Calculations on monoclinic FeBr2 (iron bromide) (C2/m) with r2SCAN+U+rVV10 and HSE06 yield a strongest infrared line of 153 cm-1, a strongest infrared line's intensity of 169 km/mol, a total infrared intensity of 347 km/mol and a highest polar longitudinal frequency of 241 cm-1.
With DFT-r2SCAN, we obtain for trigonal CaLaAgF6 (calcium lanthanum silver fluoride) (P3) a strongest infrared line of 218 cm-1, a strongest infrared line's intensity of 717 km/mol, a total infrared intensity of 2444 km/mol and a highest polar longitudinal frequency of 426 cm-1.